## Ba1 Si1 Sr1 (F4̄3m)
r²SCAN results
energy above hull: 54 meV/atom
cohesive energy: 3.25 eV/atom
density: 3.49 g/cm³

## Ba2 Ca1 Ga2 P4 (C2/m)
r²SCAN + spin-orbit coupling results
remark: The undoped crystal's own electrons and holes change the coefficient by 10 μV/K or more up to 10¹⁹ per cm³ at 600 K and up to 10²⁰ at 900 K, and the second set's often at heavier doping and lower temperature too. Those values, of which some even have their sign reversed, hang on the gap, and on giving electrons and holes the same relaxation time. r2SCAN usually makes a gap too narrow. HSE06 gives these bands a gap of 0.86 eV
undoped Seebeck coefficient (300 K): -287 μV/K
undoped Seebeck coefficient (600 K): -187 μV/K
undoped Seebeck coefficient (900 K): -147 μV/K

## Ga3 Ir4 Nb1 Y2 (P4̄m2)
r²SCAN results
states at the Fermi level: 0.62 per eV per atom

## Cu2 Sr1 Y1 (Amm2)
r²SCAN results
absorption of a small sphere in water (400 to 700 nm): 35 μm²/μm³
absorption of a small sphere in water (700 to 1350 nm): 5.2 μm²/μm³

## Nb2NiRuSn2 (I-42d), Ni vacancy, in the growth that favours it most
r²SCAN with HSE06 band edges results
formation energy with Fermi level at valence band top (charge 0): 1.92 eV

## Na₃BiO(OH)₄·2H₂O (P1̄), hole carriers
r²SCAN + spin-orbit coupling results
remark: The holes are so heavy that they may hop rather than move in bands, which the calculation assumes
Seebeck coefficient at 900 K (doping 1e+18 per cm³): 833 μV/K
Seebeck coefficient at 900 K (doping 1e+19 per cm³): 634 μV/K
Seebeck coefficient at 900 K (doping 1e+20 per cm³): 436 μV/K
Seebeck coefficient at 900 K (doping 1e+21 per cm³): 235 μV/K

## Cs2 I6 Li1 Yb1 (Fm3̄m)
HSE results
theoretical least direct gap: 1.29 eV

## Li1 Mn2 Pd3 (I4₁/amd)
r²SCAN results
density: 8.28 g/cm³
energy above competing phases: 87 meV/atom
cohesive energy: 3.81 eV/atom
states at Fermi level: 0.37 per eV per atom

## monoclinic HfO₂ (P2₁/c), interstitial hydrogen atom
HSE results
remark: shallow levels aren't counted
highest stable charge: 1 e
lowest stable charge: -1 e

## Cu1 O1 P2 Y2 (C2/m), at 600 kelvin
r²SCAN results
cubic forces at classical thermal displacements percent of harmonic: 24
four phonon percent of heat carrying phonons scattering: 17
tunnelling percent of conductivity: 16

## N6 Ta3 Zr1 (P2₁/m)
r²SCAN+DMFT at 600 K results
magnetic ions' share of the states at the poorer edge of the gap by DMFT, taken as 0 if there is no gap or a wide band sets it: 0.00 %

## Cl2 F2 K1 Mn1 (P4/mmm)
r²SCAN+SOC results
magnetic moment: 0.67 μB per atom